Simulation summary

We ran r²SCAN on Ca2YMgS4 (P2/m) and found that its G is 48.0 GPa, its Young's modulus of elasticity is 118 GPa, its Poisson's ratio is 0.23, its density ρ is 3.16 g/cm³, its incompressibility K is 73.8 GPa and its universal anisotropy factor AU is 0.36. When LaCu2Ag (R-3m) is calculated with r²SCAN, the plasma frequency is 4.50 eV, the RMS Fermi velocity is 4.81 ×10⁵ m/s, the ρ·λ is 13.1 ×10⁻¹⁶ Ω m², the minimum plasma energy ħω_p is 2.97 eV, the maximum Drude plasma frequency is 5.09 eV and the ρ × λ (best axis) is 10.6 ×10⁻¹⁶ Ω m². We ran r2SCAN+D3(BJ)-ATM on TiPt2S2Se4 (P3m1) (-1.5% biaxial strain in the (0001) plane, other dimensions held) (remark: doubtful: so small a gap may close between the k-points) and found that its theoretical band gap Eg is 0.02 eV. When PtNi5 (Cmmm) is calculated with DFT-LDA, the theoretical band gap Eg is 0.00 eV. We ran r²SCAN on BaCa2AgF8 (P-1) and found that its mean on-site force constant Φii of Ag is 197 N/m, its mean on-site force constant Φii of Ba is 152 N/m, its mean on-site force constant Φii of Ca is 114 N/m and its mean on-site force constant Φii of F is 80 N/m. We ran r²SCAN on MnRhGa2 (P4/mmm) and found that its number of electrons in occupied 3d states per Mn atom is 5.6, its occupied Mn 3d band center relative to the Fermi level is -3.03 eV, its number of electrons in occupied 4d states per Rh atom is 8.4, its occupied Rh 4d band center relative to the Fermi level is -2.90 eV, its number of electrons in occupied 4s states per Ga atom is 1.1 and its occupied Ga 4s band center relative to the Fermi level is -7.72 eV. We ran PET-OMat-S (machine-learned potential) on SrCaPd2Si2 (P4mm) and found that its min. optical phonon freq. at Γ (imag. as negative) is 87.60 cm-1. When K2SnAs2Se6 (P-3) is calculated with r2SCAN+rVV10, the G is 14.8 GPa, the Young's modulus of elasticity is 38.0 GPa, the Poisson's ratio is 0.28, the density ρ is 4.32 g/cm³, the incompressibility K is 26.9 GPa and the universal anisotropy factor AU is 0.80. We ran r²SCAN on SrNb (P-3m1) and found that its density ρ is 3.79 g/cm³, its signed distance to the hull of all other phases (positive above) is 245 meV per atom, its E_coh is 3.87 eV/atom and its electronic density of states at the Fermi level N(EF) is 1.07 per eV per atom. We ran r2SCAN with the gap of HSE06, with independent particles on Bi3InSe6 (R3m) and found that its imaginary refractive index k of the film at 193 nm is 1.63 and its film RI at 193 nm is 0.99. When NaAg3HfTe4 (P-43m) (+0.8% uniaxial strain along [001]) is calculated with GGA-PBEsol, the volume is 31.2 A^3/atom. When ErMoO4Cl (C2/m) is calculated with r2SCAN shifted to the HSE06 gap (remark: 4f levels left out), the photon energy hν at the 1 per micron onset of direct absorption is 4.38 eV, the theoretical offset of the absorption onset above the band gap is 0.63 eV, the photon energy hν at the 10 per micron onset of direct absorption is 5.03 eV, the direct absorption coefficient at 589 nm is 0.00 per μm and the η_max of an ideal 0.5 μm thick solar cell (direct transitions only) is 0.0 %. When AgPuCl6 (R-3) is calculated with r2SCAN+rVV10, the formation enthalpy is -1.51 eV/atom. When a (10-11)-oriented slab of vanadium diboride (about 8 Å thick, with Hf for the outermost V) is calculated with GGA-PBEsol, the density of states within about 0.2 eV of the Fermi energy is 0.336 states/eV per atom. We ran r²SCAN on Sn on HfO2 (remark: a learned potential made the glass; this method failed a lab check: effective work function on HfO₂) and found that its EWF is 4.198 eV. When Mg3ZnO4 (Pm-3m) is calculated with r²SCAN, the Fröhlich coupling constant α for electrons is 1.51, the binding energy of the electron polaron is 125 meV, the electron polaron effective mass is 0.40 m0, the hole Fröhlich coupling constant is 3.17, the binding energy of the hole polaron is 267 meV and the mean polar LO phonon energy is 81 meV.